HfMnZn (space group Ama2) was studied in r²SCAN (remark: doubtful), where its unit cell volume equals 395.1 Å³ and its number of atoms in the cell equals 24.
Within GGA-PBE, Cr₃HC₂O₂ (space group P-6m2) is found to have a volume of the conventional unit cell of 65.04 Å³ and a number of atoms in the cell of 8.
Within r²SCAN+rVV10, Ag₂WSe₄ (space group I-42m) is found to have a cell volume of 373.5 Å³ and a number of atoms in the cell of 14.
Cu₄MnSe₄ (space group I-42m) was studied in r²SCAN, where its cell volume V (18 atoms) equals 349.1 Å³.
Within optB88-vdW, L12 MgAg₃ (space group Pm-3m) is found to have a unit cell volume of 70.81 Å³ and a number of atoms in the cell of 4.
AlN (aluminum nitride) was studied in r²SCAN, where its cell volume V (Z = 2) equals 41.83 Å³.
B1 magnesium telluride was studied in HSE06, where its cell volume V (Z = 4) equals 207.9 Å³.
Within r²SCAN, Pb₂InNpO₈ (space group Cmmm) is found to have a unit cell volume of 344.2 Å³, a number of atoms in the cell of 24 and a volume per atom of 14.34 Å³.
Al₈P₄As₃Sb (space group P3m1) was studied in GGA-PBEsol, where its cell volume equals 356.9 Å³ and its number of atoms in the cell equals 16.
CoPt₆Sn (space group P4/mmm) was studied in N12, where its unit cell volume equals 121.7 Å³, its number of atoms in the cell equals 8 and its volume per atom equals 15.22 Å³.
Within r²SCAN+U, MnU₂O₆ (space group P4₂/mnm) is found to have a volume of the conventional unit cell of 254.9 Å³ and a number of atoms in the cell of 18.
Within PBE0, B1 silver(I) fluoride is found to have a cell volume V of 124.5 Å³ and a number of formula units Z of 4.
Within MS2, Mg₂V₂O₇ (magnesium pyrovanadate) (space group C2/m) is found to have a unit cell volume (22 atoms) of 265.9 Å³.
Within r²SCAN, Sr₂NiMoO₆ (strontium nickel molybdate) (space group I4/m) is found to have a unit cell volume (20 atoms) of 242.2 Å³ and a volume per atom of 12.11 Å³.
Within r²SCAN+U+rVV10, Gd₂MnFeO₆ (space group P2₁/c) is found to have a cell volume of 228.8 Å³, a number of atoms in the cell of 20 and a volume per atom of 11.44 Å³.
Cu₂CdSiS₄ (space group Pmn2₁) was studied in vdW-DF2, where its volume of the conventional unit cell equals 341.4 Å³, its number of atoms in the cell equals 16 and its volume per atom equals 21.34 Å³.
Within r²SCAN, FeRh10B3 (space group Fm-3m) is found to have a volume of the unit cell of 1408 Å³ and a number of formula units Z of 8.
LiMgPtPb (space group F-43m) was studied in MACE-MPA-0 (machine-learned potential), where its unit-cell volume (Z = 4) equals 290.4 Å³.
Within r²SCAN+rVV10, AgC₂O₂ (space group P2₁/c) is found to have a unit-cell volume (20 atoms) of 236.0 Å³.
BaTbFe₃O₇ (space group Cmm2) was studied in PBE+U, where its volume of the unit cell (48 atoms) equals 735.4 Å³.
Within GGA-PBEsol, La2CoO4 (space group I4/mmm) is found to have a volume of the unit cell (Z = 2) of 179.8 Å³.
LaCo2Al (space group P63/mmc) was studied in r²SCAN, where its unit cell volume (8 atoms) equals 158.4 Å³.
Within r²SCAN+U+rVV10, Na3Mn2AuO6 (space group P-1) is found to have a unit cell volume (Z = 1) of 137.2 Å³ and a volume per atom of 11.43 Å³.
Pt₂SiGe (space group Pmc2₁) was studied in HSE06, where its conventional cell volume equals 124.9 Å³ and its number of atoms in the cell equals 8.